DFT results

We ran r2SCAN+rVV10 with HSE06 band edges on cubic ZnSe(100) on top of tetragonal SrMoO4(001) and found that its band offset VBM(ZnSe) − VBM(SrMoO4) is 3.58 eV and its band offset CBM(ZnSe) − CBM(SrMoO4) is 0.736 eV.